r2SCAN predicts that Ba3BiB3O9 (space group R-3, rhombohedral) has a rms displacement at 298 K (Ba, c) of 0.089 Å, a rms displacement at 298 K (Ba, perpendicular to c) of 0.098 Å, a rms displacement at 298 K (Bi, c) of 0.103 Å, a rms displacement at 298 K (Bi, perpendicular to c) of 0.083 Å, a rms displacement at 298 K (B, c) of 0.088 Å and a rms displacement at 298 K (B, perpendicular to c) of 0.099 Å.
HISS predicts that a (010)-oriented InAuPt2La3Mg2 surface (space group Amm2, orthorhombic) (6.6 Å thick film) (remark: doubtful: it includes the strain energy of another functional's geometry) has a surface energy of 1.1 J/m².